Calculated properties

HSE06 run on sulvanite VCu3S4 in P-43m, cubic, native S interstitial (S_i) finished: transition level above valence band (+1/0) = 0.09 eV, transition level below conduction band (+1/0) = 1.95 eV, transition level above valence band (0/-1) = 1.25 eV, transition level below conduction band (0/-1) = 0.79 eV
DD-RSH-CAM run on ordered Sn0.875Ge0.125O2 in Immm, orthorhombic, substitutional Al impurity at the Ge site (Al_Ge) (remark: further charges may be stable) finished: transition level above valence band (0/-1) = 1.94 eV, transition level below conduction band (0/-1) = 2.20 eV
r2SCAN with HSE06 band edges run on beta-barium hexafluorozirconate, F vacancy (V_F), crystallographic site 16o, (x, y, z) = (0.19, 0.13, 0.75) finished: transition level above valence band (+1/0) = 7.70 eV, transition level below conduction band (+1/0) = 1.01 eV, transition level above valence band (0/-1) = 8.37 eV
HSE06 run on InBiBa2Se5 in Cmc2_1, orthorhombic, substitutional Mg impurity at the In site (Mg_In) finished: transition level above valence band (+1/-1) = 0.38 eV, transition level below conduction band (+1/-1) = 1.40 eV
HSE06 run on calcium fluoride in Pnma, orthorhombic, Li at an interstitial site (Li_i) (remark: further charges may be stable) finished: transition level above valence band (+1/0) = 9.35 eV, transition level below conduction band (+1/0) = 0.67 eV
r2SCAN with HSE06 band edges run on Zn3BeSe4 in P-43m, Li on Zn's site (remark: further charges may be stable) finished: transition level above valence band (0/-1) = 0.24 eV, transition level below conduction band (0/-1) = 2.75 eV
r2SCAN with HSE06 band edges run on Sn2MgO5 in Cmcm, orthorhombic, native O interstitial (O_i) finished: transition level above valence band (+2/+1) = 0.78 eV, transition level below conduction band (+2/+1) = 2.82 eV, transition level above valence band (+1/0) = 1.09 eV, transition level below conduction band (+1/0) = 2.51 eV, transition level above valence band (0/-2) = 2.95 eV, transition level below conduction band (0/-2) = 0.65 eV
HSE06 run on O66.67Hf33.33 glass, substitutional Eu impurity at the Hf site (Eu_Hf), site-averaged (remark: this method failed its lab check; a learned potential made the glass) finished: transition level above valence band (0/-1) = 1.01 eV, transition level below conduction band (0/-1) = 4.64 eV, transition level above valence band (-1/-2) = 4.25 eV, transition level below conduction band (-1/-2) = 1.40 eV